Al2GaLaPd4 (R-3m, #166) by r²SCAN → electronic density of states at the Fermi level N(E_F) 0.45 per eV per atom
Au3FePd6 (P21/m, #11) by r²SCAN → electronic density of states at the Fermi level N(E_F) 0.54 per eV per atom
Ga5Mn6 (P63/mmc, #194) by r²SCAN → electronic density of states at the Fermi level N(E_F) 0.48 per eV per atom
Ag4InZn (C2/m, #12) by r²SCAN → electronic density of states at the Fermi level N(E_F) 0.22 per eV per atom
B2GeIr5Sc2 (P4/mbm, #127) by r²SCAN → electronic density of states at the Fermi level N(E_F) 0.24 per eV per atom
ScHf2Ti3N6 (C2/m) by r²SCAN → electronic density of states at the Fermi level N(E_F) 0.36 per eV per atom
MnPd8Zn2 (C2/m, #12) by r²SCAN → electronic density of states at the Fermi level N(E_F) 0.47 per eV per atom
Ba2Pd (P63mc, #186) by r2SCAN+rVV10 → electronic density of states at the Fermi level N(E_F) 0.43 per eV per atom